rhombohedral LiFeHfTiO6 (R3, rhombohedral)
functional: PET-OMat-S (machine-learned potential)
unit-cell volume (hexagonal axes, Z = 3): 329.2 Å³